Computed values

Formula  Space group  System  Functional  Remark  Result
Nb2TbN4  Cmcm, No. 63  -  DFT (r2SCAN)  4f moments left out  total magnetic moment per atom 0.00 Bohr magnetons per atom
ordered Hg0.25Zn0.75S(100) slab  Pmn2_1, No. 31  S-terminated, with 2 Zn beneath, from the bulk band edges  DFT (r2SCAN)  -  conduction band minimum below the vacuum level 4.42 eV